formula  space group  method  remark  result
AgGaZr  Amm2, #38  DFT-r2SCAN  -  conventional cell volume (Z = 2) 109.6 Å³; volume per atom 18.26 Å³
Ag2PtZn2  Cm, #8  DFT-PBEsol  doubtful: it relaxed to a cell whose proportions differ from the given one's by over 8%  unit cell volume 149.8 Å³; number of formula units Z 2
WIr2Be9  Pmmn  DFT-r2SCAN  -  cell volume (Z = 2) 228.0 Å³
HfO4W  Pnc2, #30  DFT-PBEsol  -  cell volume (12 atoms) 139.5 Å³
MgZn2F6  P-31m  DFT-PBEsol  -  unit cell volume (9 atoms) 100.6 Å³
Au2O3  Fdd2  DFT-r2SCAN  -  unit cell volume 530.0 Å³; number of atoms in the cell 40
La4MnFe3Si4  P-4m2  DFT-PBE  doubtful  unit cell volume (Z = 1) 246.1 Å³
Cs3F9Mn2  C2, #5  r2SCAN+U+rVV10  -  unit cell volume (28 atoms) 483.0 Å³
B2 NbRu  Pm-3m, #221  DFT (LDA)  -  unit-cell volume 30.19 Å³; number of atoms in the cell 2
ZrVSi  P4/nmm  HISS+SOC  -  volume of the conventional unit cell (6 atoms) 96.18 Å³
OsRuSi4Zr4  Cm, #8  DFT-r2SCAN  -  conventional cell volume (Z = 2) 340.0 Å³
CrSb2Ti5  I4/mcm, #140  DFT-r2SCAN  -  unit-cell volume (Z = 4) 567.4 Å³; volume per atom 17.73 Å³
ThY  P4/mmm, #123  TPSS  -  unit-cell volume (Z = 1) 63.61 Å³
NiRuSi4  R-3m, #166  revPBE  -  unit-cell volume (hexagonal axes, 18 atoms) 262.8 Å³
Al2SnTi5  I4/mmm, #139  DFT-r2SCAN  -  cell volume V 274.2 Å³; number of atoms in the cell 16
IrPS  P213, #198  DFT-HSE06  -  volume of the unit cell 179.2 Å³; number of formula units Z 4